Calculated properties

BiSbSSeTe (Pm, #6)
functional: PET-OMat-S+D3(BJ) (machine-learned potential)
heat of formation: -0.31 eV per atom

Cr₅Ge₃C (P6₃/mcm, #193)
functional: r2SCAN meta-GGA
remark: doubtful: it includes the strain energy of another functional's geometry
heat of formation: 0.08 eV per atom

Tl₂SrCaF₆ (P2₁/c, #14)
functional: r2SCAN meta-GGA
heat of formation: -3.23 eV per atom

Sc₄SbP₂ (Cmcm, #63)
functional: r2SCAN meta-GGA
heat of formation: -1.35 eV per atom

PtSO₄ (Ibam, #72)
functional: r2SCAN+rVV10
heat of formation: -0.99 eV per atom

Cs₃Rb₂TlCl₆ (C2/m, #12)
functional: r2SCAN+rVV10
heat of formation: -2.10 eV per atom

Na2CuCrF7 (Pnma)
functional: r2SCAN+U
heat of formation: -2.73 eV per atom

Tl₂MgBrCl₃ (Immm, #71)
functional: r2SCAN+rVV10
heat of formation: -1.52 eV per atom

C32H26CoF6N2O6 (P-1)
functional: r2SCAN+rVV10
heat of formation: -0.36 eV per atom

CaMgMo₂N₄ (P3̄m1, #164)
functional: r2SCAN meta-GGA
heat of formation: -1.06 eV per atom

CoAl₃ (P6₃/mmc, #194)
functional: r2SCAN meta-GGA
heat of formation: -0.37 eV per atom
experiment: CoAl3 (phase not stated): formation enthalpy -36.4 kcal/mol, or -0.395 eV/atom (298 K)

Al2Si2O7 (P21/c)
functional: HSE06 hybrid DFT
remark: doubtful: it includes the strain energy of another functional's geometry
heat of formation: -3.03 eV per atom
experiment: Al2Si2O7 (phase not stated): formation enthalpy -767.5 kcal/mol (298 K)

Tl₂InCrBr₆ (P2₁/c, #14)
functional: r2SCAN+U+rVV10
heat of formation: -0.91 eV per atom

NaCaAsO4 (I-4)
functional: SCAN
remark: doubtful: it includes the strain energy of another functional's geometry
heat of formation: -2.22 eV per atom

MgCd₂S₂Se (I4mm, #107)
functional: MACE-MPA-0 (machine-learned potential)
heat of formation: -0.77 eV per atom

CuHgTe₂ (I4̄2d, #122)
functional: r2SCAN+rVV10
heat of formation: -0.09 eV per atom